## tetragonal SrLuCuFeO<sub>5</sub> in P4mm
r2SCAN+U results
unit cell volume: 110.2 Å³
number of atoms in the cell: 9

## cubic GeP in Fm-3m
r2SCAN+rVV10 results
volume of the conventional unit cell (8 atoms): 135.3 Å³

## triclinic Na<sub>6</sub>BiNb<sub>5</sub>F<sub>36</sub> in P1
optB86b-vdW results
unit cell volume (48 atoms): 702.2 Å³
volume per atom: 14.63 Å³

## tetragonal IrCo<sub>2</sub>AlGa<sub>2</sub> in I4mm
DFT-r2SCAN results
conventional cell volume (24 atoms): 294.6 Å³

## Sr3Sn4 in Cmcm
DFT-r2SCAN results
unit-cell volume: 931.8 Å³
number of formula units Z: 4

## tetragonal LaGa<sub>6</sub> in P4/mmm
DFT-r2SCAN results
cell volume V (Z = 1): 142.2 Å³

## tetragonal NaAlTe<sub>2</sub> in I4/mcm
DFT-r2SCAN results
unit cell volume: 470.9 Å³
number of atoms in the cell: 16

## tetragonal YRhBC in P4/nmm
DFT-r2SCAN results
cell volume (8 atoms): 105.8 Å³